When tetragonal ScFe2NiC in P4/mmm is calculated with r²SCAN, the g(E_F) is 0.57 per eV per atom.
We ran r²SCAN on tetragonal YRuRh2C in P4/mmm and found that its g(E_F) is 0.68 per eV per atom.
We ran r²SCAN on tetragonal La2Sc2O in P4/mmm and found that its g(E_F) is 0.65 per eV per atom.
When hexagonal Ni6Ge2Sb in P-62m is calculated with r²SCAN, the g(E_F) is 0.32 per eV per atom.
When Y2Ni4AuAs3 in P-4m2 is calculated with r²SCAN, the g(E_F) is 0.55 per eV per atom.
We ran r²SCAN on MgZrPtAg in F-43m and found that its g(E_F) is 0.63 per eV per atom.
We ran r²SCAN on monoclinic CeZrTaN3 in P21/m and found that its g(E_F) is 0.31 per eV per atom.
We ran r²SCAN on Zr4Ru3Zn in Pmmm and found that its g(E_F) is 0.29 per eV per atom.
We ran r2SCAN+rVV10 on tetragonal Ba2MgZnSb4 in I-4m2 and found that its g(E_F) is 0.12 per eV per atom.
We ran r²SCAN on tetragonal LaRhGa in P4/nmm and found that its g(E_F) is 0.81 per eV per atom.
We ran r2SCAN+rVV10 on orthorhombic Sn3TeSe2 in Immm and found that its g(E_F) is 0.020 per eV per atom.
When ScFe4B4 in P21/m is calculated with r²SCAN, the g(E_F) is 0.47 per eV per atom.
When AlB2-type holmium diboride is calculated with r²SCAN, the g(E_F) is 0.28 per eV per atom.
We ran r²SCAN on orthorhombic Au6Zn5 in Immm and found that its g(E_F) is 0.27 per eV per atom.
We ran r²SCAN on rhombohedral BaScF6 in R-3m and found that its g(E_F) is 0.58 per eV per atom.
When tetragonal Pd2Ag2Al in I4/mmm is calculated with r²SCAN, the g(E_F) is 0.23 per eV per atom.
When monoclinic Sn6As2TeS3 in C2/m is calculated with r2SCAN+rVV10, the g(E_F) is 0.37 per eV per atom.
When tetragonal Sr4Sb2N in I4/mmm is calculated with r2SCAN+rVV10, the g(E_F) is 0.50 per eV per atom.
When tetragonal CaAuIn5 in P4/mmm is calculated with r²SCAN, the g(E_F) is 0.41 per eV per atom.
When L12 La3In in Pm-3m is calculated with r²SCAN, the g(E_F) is 1.19 per eV per atom.
When orthorhombic NdNi4Si in Cmmm is calculated with r²SCAN, the g(E_F) is 0.64 per eV per atom.
When orthorhombic SrNiRh in Imma is calculated with r²SCAN, the g(E_F) is 0.62 per eV per atom.
We ran r²SCAN on rhombohedral Hf2Fe3Co in R-3m and found that its g(E_F) is 0.53 per eV per atom.
We ran r²SCAN on monoclinic DyNi2B2 in C2/c and found that its g(E_F) is 0.44 per eV per atom.
When SbAs2P in P4mm is calculated with r²SCAN, the g(E_F) is 0.097 per eV per atom.
When monoclinic YPdAl11 in C2/m is calculated with r²SCAN, the g(E_F) is 0.43 per eV per atom.
We ran r²SCAN on monoclinic Fe8Co2Rh in C2/m and found that its g(E_F) is 0.34 per eV per atom.
We ran r²SCAN on monoclinic NbMoS3 in P21/m and found that its g(E_F) is 0.29 per eV per atom.
We ran r²SCAN on HfCrAl in Amm2 and found that its g(E_F) is 0.66 per eV per atom.
When La3P in Pnma is calculated with r2SCAN+rVV10, the g(E_F) is 0.78 per eV per atom.
When CrMnPt6 in P-6m2 is calculated with r²SCAN, the g(E_F) is 1.08 per eV per atom.
We ran r²SCAN on tetragonal La2RhAuC in P4/mmm and found that its g(E_F) is 0.41 per eV per atom.